tetragonal AgCl8Na6 (space group I4/mmm) was studied in r²SCAN, where its unit cell volume equals 699.0 Å³, its number of atoms in the cell equals 30 and its volume per atom equals 23.30 Å³.
Within r²SCAN, orthorhombic Co4GeSi (space group Pmn21) is found to have a unit cell volume of 130.8 Å³ and a number of formula units Z of 2.
Within r²SCAN+rVV10, Laves phase Bi2K is found to have a unit cell volume of 846.2 Å³ and a number of formula units Z of 8.
Within r²SCAN, monoclinic Hf2N2O (space group P2) is found to have a volume of the conventional unit cell (Z = 4) of 247.6 Å³ and a volume per atom of 12.38 Å³.